Simulation summary

Formula	Symmetry	Method	Remark	Result
amorphous 27.3Ga2O3·24.2In2O3·48.5ZnO	-	r2SCAN+rVV10	a learned potential made the glass	mean Born charge (Ga) 2.89 e; mean Born charge (In) 3.16 e; mean Born charge (O) -2.04 e; mean Born charge (Zn) 2.11 e
Rb2HgBr3Cl	Cm	r2SCAN+SOC	-	calculated band gap 2.4 eV
Ti2Mn2Fe2GeSi	P-4m2, tetragonal	DFT-r2SCAN	-	formation energy -0.3 eV per atom
TaW2B6	R-3m, rhombohedral	PET-OMAD-S (machine-learned potential)	-	elastic Debye temperature 566.0 K